cubic FeCo3 in Pm-3m by MEAM (force field) → cell volume V (Z = 1) 45.34 Å³
monoclinic Ga5AlP3As3 in Pm by PBE → cell volume V 266.6 Å³, number of atoms in the cell 12